Within r²SCAN, Cu3O2(BO3) in P21/c is found to have a cell volume V (Z = 4) of 361.1 Å³.
Within LDA, 2H graphite (carbon) is found to have a unit cell volume of 33.40 Å³ and a number of atoms in the cell of 4.
Within TM, iron diantimonide in I4/mcm is found to have a volume of the unit cell (Z = 4) of 229.2 Å³.
Within LDA, Ti in Im-3m is found to have a cell volume V (2 atoms) of 31.71 Å³ and a volume per atom of 15.85 Å³.
Within PET-OMat (a learned potential that was trained on PBE), at its own relaxed structure and not DFT's, CaC2-type potassium hyperoxide is found to have a unit cell volume of 107.5 Å³, a number of formula units Z of 2 and a volume per atom of 17.92 Å³.
Within BEEF-vdW, BaPdPb3 in I4mm is found to have a cell volume (10 atoms) of 320.1 Å³.
Co2NiSi3 in P-3m1 was studied in r2SCAN+rVV10, where its volume of the unit cell equals 62.60 Å³ and its number of atoms in the cell equals 6.
Within PET-OMat-S (machine-learned potential), NbCoNiSi2 in I-4m2 is found to have a unit cell volume (10 atoms) of 129.3 Å³.
Ta4Pt in Fmmm was studied in MS-PBEl, where its volume of the conventional unit cell (20 atoms) equals 342.4 Å³.
Within r²SCAN, NbGaGe in Fdd2 is found to have a conventional cell volume (24 atoms) of 390.7 Å³.
calcium metastannate in R-3 was studied in r2SCANh, where its unit cell volume (hexagonal axes, 30 atoms) equals 398.1 Å³.
YNi2Mg3 in P6/mmm was studied in HSE06, where its volume of the unit cell equals 111.7 Å³ and its number of formula units Z equals 1.
Y5Sn3N8 in R-3m was studied in HSE06, where its volume of the unit cell (hexagonal axes, 48 atoms) equals 693.0 Å³.
Within LDA, Sn3SiO8 in R-3 is found to have a cell volume (hexagonal axes) of 352.6 Å³, a number of formula units Z of 3 and a volume per atom of 9.794 Å³.
Within r²SCAN, ScIrGa5 in P4/mmm is found to have a conventional cell volume (7 atoms) of 118.9 Å³.
phenakite (beryllium orthosilicate) was studied in optB88-vdW, where its unit cell volume (hexagonal axes) equals 1130 Å³ and its number of atoms in the cell equals 126.